Simulation summary

r2SCAN+U gives K2InVF6 (space group P-1, no. 2) a net moment per formula unit of 2.0 μB.
r2SCAN+D4 gives HfONH (space group Pnma, no. 62) a net moment per formula unit of 0.00 μB.
PBE0 gives Rb2NaTlF6 (space group Fm-3m) a net moment per formula unit of 0.00 μB.
PBEsol predicts that PtCo3Si4 (space group Amm2, no. 38) (remark: another spin order may be lower) has a net moment per formula unit of 1.34 μB.
r²SCAN gives PuNiP (space group P6_3/mmc, no. 194) a net moment per formula unit of 5.03 μB.
r²SCAN gives Li2MnN2 (space group I4_1/amd, no. 141) a net moment per formula unit of 0.00 μB.
r²SCAN gives K2HfF6 (space group C2/c) a net moment per formula unit of 0.00 μB.
r²SCAN gives β-beryllium monoxide a net moment per formula unit of 0.00 μB.
r²SCAN predicts that monophosphate tungsten bronze W4O10(PO4) has a net moment per formula unit of 0.00 μB.
r2SCAN+rVV10 gives Zr2Ir (space group I4/mcm, no. 140) a net moment per formula unit of 0.00 μB.
r²SCAN gives V2Fe3Al (space group P4/mmm, no. 123) a net moment per formula unit of 0.00 μB.
LDA gives ZrVS4 (space group Pc, no. 7) (remark: another spin order may be lower) a net moment per formula unit of 1.00 μB.
r2SCAN+rVV10 predicts that FrZnAmTe3 (space group Cmcm) has a net moment per formula unit of 0.00 μB.
r²SCAN gives LaIn3 (space group Pm-3m, no. 221) a net moment per formula unit of 0.00 μB.
r2SCAN+U gives lithium nickel vanadate (space group Pnma, no. 62) a net moment per formula unit of 0.00 μB.
B3LYP predicts that Mn2Mo3O8 (space group P6_3mc, no. 186) has a net moment per formula unit of 0.00 μB.
LDA gives FeCoNi (space group P3m1, no. 156) (remark: another spin order may be lower) a net moment per formula unit of 4.50 μB.
r²SCAN gives Cs4CaNi3F12 (space group R-3m, no. 166) (remark: the magnetic order is undecided) a net moment per formula unit of 6.0 μB.
r²SCAN gives LiFeS2 (space group R3m, no. 160) a net moment per formula unit of 0.00 μB.
HSE06+D3 predicts that LaMg2I7 (space group C2/m, no. 12) has a net moment per formula unit of 0.00 μB.
r2SCAN+rVV10 predicts that tellurium(IV) fluoride (space group P2_12_12_1, no. 19) has a net moment per formula unit of 0.00 μB.
r²SCAN gives Ni2CoS6 (space group Pnnm, no. 58) a net moment per formula unit of 0.00 μB.
vdW-DF-cx gives BaGe2Br6 (space group R3, no. 146) a net moment per formula unit of 0.00 μB.
HISS predicts that C4H12Cl2CuN20 (space group P4nc) has a net moment per formula unit of 1.00 μB.